Formula, Symmetry, Case, Method, Result
CaFO, C2/m, -, PBEsol, static dielectric constant 8.5
Cs2F6Ir, Fm-3m, (111) in-plane biaxial strain of +3%, vdW-DF-C09, net magnetic moment 0.11 μB per atom
Li2S4SbTb, P2/m, -, r²SCAN shifted to the HSE06 gap, refractive index at 589 nm (nearly perpendicular to the bc plane) 2.92; refractive index at 589 nm (along b) 3.19; refractive index at 589 nm (at 7° from c) 3.21
Ti6InGa, P-6m2, -, r²SCAN, nearest neighbours (Ti–Ti) 2.84 Å; nearest neighbours (Ti–Ga) 2.88 Å; nearest neighbours (Ti–In) 2.90 Å
BiS, Cm, -, r²SCAN+rVV10, nearest neighbours (Bi–S) 2.63 Å
AgBS2, I-42d, T/K = 600, r²SCAN, lattice thermal conductivity within one 100 nm grain (a) 1.4 W/(m K); lattice thermal conductivity within one 100 nm grain (b) 1.4 W/(m K); lattice thermal conductivity within one 100 nm grain (c) 1.3 W/(m K)
PtS8Sn2Ti, Cm, under 4 GPa pressure, HSE06, computed band gap 0.00 eV
C5H6AgClN2O4, P-1, -, r²SCAN+rVV10, energy above hull 631 meV/atom; cohesive energy 4.21 eV/atom; density 2.47 g/cm³
Ag2CdSiS4, Pmn21, -, r²SCAN, lowest optical phonon at the zone centre (negative if imaginary) 31.53 cm⁻¹
BCaKO3, P63/mmc, -, r²SCAN, mean Bader charge (K) 0.83 e; mean Bader charge (Ca) 1.61 e; mean Bader charge (B) 2.39 e; mean Bader charge (O) -1.61 e
AgAl2Br8K, P-3, -, r²SCAN+rVV10, mean Bader charge (K) 0.90 e; mean Bader charge (Ag) 0.56 e; mean Bader charge (Al) 2.36 e; mean Bader charge (Br) -0.77 e
Pnma SrRuO3(100) on Fd-3m Mg2GeO4(110), -, -, r²SCAN+rVV10, shortest distance across 1.79 Å; interface dipole -0.774 eV
R-3 BiI3(01-12) on P21/m Bi2In4S9(100), -, -, r²SCAN+rVV10 with HSE06 band edges, valence offset (film less substrate) 0.60 eV
UReO6, P21/c, -, r²SCAN+rVV10, density 7.35 g/cm³; energy above competing phases 134 meV/atom; cohesive energy 6.26 eV/atom
Ba2MoNpO6, C2/m, -, r²SCAN+U, computed least direct gap 0.93 eV; computed band gap with spin-orbit coupling 0.74 eV
AlAs2Ga3Sb2, R3m, +1% [1-100] uniaxial strain, PBEsol, lowest optical phonon at the zone centre (negative if imaginary) 38.18 cm⁻¹
Ba2O12Pt3Rh, R-3m, -, r²SCAN, net magnetic moment 0.28 μB per atom
In2Se4Sr, Fddd, -, r²SCAN+rVV10, volume 29.1 Å³ per atom
CdCo2F8Zn, Cmmm, T/K = 300, r²SCAN+U, median free path (heat carriers) 9.7 nm; median speed (heat carriers) 2.5 km/s; median lifetime (heat carriers) 3.3 ps
O3Zn4Zr9, P63/mmc, -, r²SCAN, bulk modulus 135 GPa
Cu2GeMnSe4(110) surface, Pmn21, "outermost layer MnSe, subsurface CuSe, from the bulk band edges", r²SCAN, surface electron affinity 4.48 eV
F7RbSb2, P21/c, -, r²SCAN+rVV10, mean Bader charge (Rb) 0.93 e; mean Bader charge (Sb) 2.24 e; mean Bader charge (F) -0.77 e
O3PbZr, Imma, -, r²SCAN shifted to the HSE06 gap, onset of direct absorption at 1 per μm 3.35 eV; computed onset above band gap 0.22 eV; onset of direct absorption at 10 per μm 4.45 eV; direct absorption at 589 nm 0.00 per μm; efficiency of an ideal solar cell 0.5 μm thick by direct absorption 1.7 %
Hf2N2Ti, C2/m, -, r²SCAN, volume 13.0 Å³ per atom